[r²SCAN] Tb2Au5F21 (P-1, triclinic): conventional cell volume (Z = 2) = 841.7 Å³, volume per atom = 15.03 Å³
[HSEsol] TlCu2Te2 (I4/mmm, tetragonal): conventional cell volume = 237.5 Å³, number of formula units Z = 2, volume per atom = 23.75 Å³
[HSE] Zr3CuZn2 (P4/mmm, tetragonal): conventional cell volume (Z = 1) = 108.9 Å³
[PET-OMAD-S (machine-learned potential)] diamond cubic Si (Fd-3m): conventional cell volume (8 atoms) = 160.4 Å³
[HSE] FrAg2CuTe2 (C2/m) (remark: doubtful: it relaxed to a cell whose proportions differ from the given one's by over 8%): conventional cell volume = 488.4 Å³, number of formula units Z = 2
[LDA] fluorite-type tin dioxide (Fm-3m, cubic): conventional cell volume = 128.5 Å³, number of formula units Z = 4
[r²SCAN] Ta3MnAl2C (Fd-3m, cubic): conventional cell volume (112 atoms) = 1584 Å³, volume per atom = 14.14 Å³
[GGA-PBE] CaCu3V4O12 (Im-3, cubic): conventional cell volume (40 atoms) = 393.4 Å³, volume per atom = 9.834 Å³
[r2SCAN+rVV10] Nb3Te2 (C2/m): conventional cell volume (30 atoms) = 627.9 Å³
[LAK] AlWCAs (P3m1, trigonal): conventional cell volume = 65.57 Å³, number of formula units Z = 1
[r²SCAN] Sn3P2 (Pn-3m, cubic): conventional cell volume = 282.3 Å³, number of atoms in the cell = 10, volume per atom = 28.23 Å³
[GGA-PBEsol] barium pernitride (C2/c, monoclinic): conventional cell volume = 213.1 Å³, number of formula units Z = 4
[r2SCAN+SOC] ordered Ba0.5Ca0.5Ag2Sn2 (Cmmm, orthorhombic): conventional cell volume = 516.7 Å³, number of atoms in the cell = 20
[r²SCAN] Ti4Si3Ge (C2/m): conventional cell volume = 236.6 Å³, number of atoms in the cell = 16
[PET-MAD-S 1.6 (machine-learned potential)] ZrNb2 (Cmcm): conventional cell volume = 238.5 Å³, number of formula units Z = 4
[PET-OMat-S (machine-learned potential)] cubic perovskite CsCaF3 (Pm-3m): conventional cell volume = 96.19 Å³, number of atoms in the cell = 5